Simulation summary

crystal & space group & functional & formation energy per atom [eV atom⁻¹] \\
\hline
tetragonal FePt$_4$ & I4/m & r²SCAN & -0.19 \\
rhombohedral Al$_5$BiN$_3$P & R3m & r²SCAN & -0.82 \\